Simulation summary

According to the Boltzmann equation for a metal (on r²SCAN's electron-phonon coupling, with PBEsol's spin-orbit correction), hexagonal SnInBa (P6₃/mmc) has a mean free path of electrons at 300 K in r2SCAN, with any correction for spin-orbit coupling of 10.0 nm, a phonon-limited resistivity at 300 K in r2SCAN, with any correction for spin-orbit coupling of 119.44 μΩ cm, a resistivity at 300 K of a square wire 8 nm wide in r2SCAN, with any correction for spin-orbit coupling of 183.6 μΩ cm, a Drude lifetime of the electrons at 300 K in r2SCAN, with any correction for spin-orbit coupling of 16.0 fs, a ratio of the highest to the lowest resistivity by direction in r2SCAN, with any correction for spin-orbit coupling of 1.01 and a phonon-limited resistivity at 300 K along the best direction in r2SCAN, with any correction for spin-orbit coupling of 119.06 μΩ cm.
According to the Boltzmann equation for a metal (on r²SCAN's electron-phonon coupling, with PBEsol's spin-orbit correction), rhombohedral Sn₂Zr₅C₃ (R3̄m) has a mean free path of electrons at 300 K in r2SCAN, with any correction for spin-orbit coupling of 10.9 nm, a phonon-limited resistivity at 300 K in r2SCAN, with any correction for spin-orbit coupling of 17.49 μΩ cm, a resistivity at 300 K of a square wire 8 nm wide in r2SCAN, with any correction for spin-orbit coupling of 26.5 μΩ cm, a Drude lifetime of the electrons at 300 K in r2SCAN, with any correction for spin-orbit coupling of 14.6 fs, a ratio of the highest to the lowest resistivity by direction of 3.31 and a phonon-limited resistivity at 300 K along the best direction of 13.42 μΩ cm.